Computed values

Crystal; Symmetry; Case; measured; Method; Remark; Calculated VBM–CBM gap [eV]
MgAgP; P4/nmm; -; -; HSE06; -; 0.23
ZnAl2Se4; P-42m; -; ZnAl2Se4 (phase not stated): band gap 3.68 eV (single crystal, 10 K, direct, A exciton series limit, E||c, excitonic reflection spectra); DD-r2SCANH; -; 3.54
Mo2Rb3Cl9; P63/mmc; -; -; HSE06; -; 3.51
In4Bi2SbSe; I-42m; -; -; r²SCAN; -; 0.00
Al2CuCo; Pmc21; -; -; r2SCAN+rVV10; -; 0.00
In2SbTe; R-3m; -; -; r²SCAN; -; 0.00
GdLiBr4; I41/a; -; -; r2SCAN+rVV10; -; 2.78
CdMg3Se2Te2; R3m; at 2 GPa; -; HSE06; -; 2.24
pyrite-type GeN2; Pa-3; -; -; QSGW; -; 4.68
MoBa2O4; I4/mmm; -; -; AM05; -; 0.00
DyNd2Cs3O6; C2/m; -; -; HSE06; 4f levels left out; 3.96
C17H22B10; P-1; -; -; r2SCAN+D4; doubtful: the cell isn't fully relaxed; 2.12
CuYRbCl5; C2/c; -; -; r2SCAN+rVV10; -; 2.44
Ag3GeP7; P21/m; -; -; HSE06; -; 0.77
Bi2AlCs2; Pnma; -; -; r2SCAN+rVV10; -; 0.97
CdMg2O3; P-3m1; at p = 4 GPa; -; HSE06; -; 3.78